formula; symmetry; method; result
AcOH; R-3m, No. 166; HSE06; "unit cell volume (hexagonal axes) 316.1 Å³; number of atoms in the cell 18"
ZnV3O6; P1, No. 1; r2SCAN+U; "unit cell volume 101.6 Å³; number of atoms in the cell 10; volume per atom 10.16 Å³"
BAlAs2; P3m1, No. 156; r2SCAN+D3(BJ)-ATM; unit cell volume (Z = 3) 215.7 Å³
BaCaSe2; R-3m, No. 166; r2SCAN-L; "unit cell volume (hexagonal axes) 369.7 Å³; number of formula units Z 3; volume per atom 30.81 Å³"